DFT results

According to HSE06 with spin–orbit coupling, the junction between Al0.875Ga0.125Sb and In0.3125Al0.6875Sb (substrate: InAs0.6875Sb0.3125(001)) has a CBO (second layer − the first layer) of 0.087 eV, a VBO (first layer − the second layer) of -0.096 eV, a calculated Eg(first layer) of 1.348 eV and a calculated Eg(second layer) of 1.339 eV.